Q: What does r2SCAN meta-GGA give for Ag(AsF6)F (Pnma)?
A: The band-gap shift per unit pressure is 11.0 meV/GPa, the calculated band-gap deformation potential dE_g/d ln V is -0.28 eV, the calculated derivative of the smallest direct gap with respect to ln V is -0.79 eV, the slope of ln(magnetic moment) vs. ln(volume) is -0.56 and the inverse volume compressibility is 25.3 GPa.

Q: What does r2SCAN+rVV10 with HSE06 band edges give for a V2O5 (001) (P21/m)/Cs2O (0001) (R-3m) junction?
A: The VBM of V2O5 relative to Cs2O is -2.17 eV and the CBM of V2O5 relative to Cs2O is -1.60 eV.

Task: estimate the r2SCAN+rVV10 result for Hg6Tl (P4/mmm, No. 123).
Answer: mass density 12.38 g/cm^3, formation energy with respect to competing phases 43 meV/atom, cohesive energy 0.96 eV per atom and N(E_F) 0.26 per eV per atom

Q: What does MACE-MPA-0 (machine-learned potential) give for SrNiAuZn (R3m, No. 160)?
A: The lowest optical phonon frequency at Γ (imaginary shown as negative) is 65.27 1/cm.